Compound	Symmetry	Functional	Result
orthorhombic Bi2SiO5	No. 36	the study of doping limits (r2SCAN, against HSE06's band edges)	p-type pinning energy relative to the VBM 1.24 eV
tetragonal AgZn2InTe4	No. 82	the study of doping limits (r2SCAN+rVV10, against HSE06's band edges)	p-type pinning energy relative to the VBM 0.25 eV; n-type doping limit below the conduction band minimum 0.333 eV
Cd2GeSiP4	I-4	the study of doping limits (r2SCAN+rVV10, against HSE06's band edges)	p-type pinning energy relative to the VBM 0.02 eV; n-type doping limit below the conduction band minimum 0.26 eV; lower of the two doping limits, each measured into the gap from its band edge 0.02 eV
rhombohedral Al17P18H3	No. 160	the study of doping limits (r2SCAN, against HSE06's band edges)	p-type pinning energy relative to the VBM 1.32 eV; n-type doping limit below the conduction band minimum 0.77 eV; lower of the two doping limits, each measured into the gap from its band edge 0.77 eV
tetragonal CdIn2GeN4	No. 82	the study of doping limits (r2SCAN+rVV10, against HSE06's band edges)	p-type pinning energy relative to the VBM 2.22 eV; n-type doping limit below the conduction band minimum -1.69 eV
hexagonal In2GaAlO6	No. 187	the study of doping limits (r2SCAN, against HSE06's band edges)	p-type pinning energy relative to the VBM 1.01 eV; n-type doping limit below the conduction band minimum -1.11 eV